{"formula": "CdMg5O6", "sg": "C2/m, No. 12", "xc": "DFT-r2SCAN", "elastic constant (C11) [GPa]": 316, "elastic constant (C12) [GPa]": 91.7, "elastic constant (C13) [GPa]": 77.7, "elastic constant (C22) [GPa]": 316, "elastic constant (C23) [GPa]": 75.0, "elastic constant (C33) [GPa]": 329}
{"formula": "Ga3CuSr2", "sg": "P6/mmm, No. 191", "xc": "DFT-r2SCAN", "shear modulus [GPa]": 22.3, "Young's modulus [GPa]": 58}
{"formula": "PaNaF6", "sg": "Fm-3m, No. 225", "xc": "r²SCAN shifted to the HSE06 gap", "refractive index at long wavelengths": 1.37, "electronic permittivity": 1.89, "refractive index at 589 nm": 1.38, "Abbe number": 67, "onset of direct absorption at 1 per μm [eV]": 7.57, "calculated onset above band gap [eV]": 0.60}
{"formula": "arsenopyrite-type IrN2", "xc": "HSEsol", "calculated smallest direct gap [eV]": 1.747}
{"formula": "V3SrO7", "sg": "Pnma, No. 62", "case": "neutral strontium vacancy, Sr-rich", "xc": "r²SCAN+U", "change of net moment [μB]": 0.0}
{"formula": "Ni2MgSi", "sg": "P63/mmc, No. 194", "xc": "DFT-r2SCAN", "reflectance (450 nm) [%]": 43, "reflectance (550 nm) [%]": 60, "reflectance (633 nm) [%]": 61, "reflectance (650 nm) [%]": 60}
{"formula": "Na3Ti2O10P2F", "sg": "Fmm2, No. 42", "xc": "DFT-HSE06", "calculated least direct gap [eV]": 5.66, "calculated band gap with spin-orbit coupling [eV]": 5.27}
{"formula": "Zn2AsCl", "sg": "I-42d, No. 122", "xc": "DFT-r2SCAN", "electron mass (in the ab plane) [m_e]": 0.17, "electron mass (along c) [m_e]": 0.18}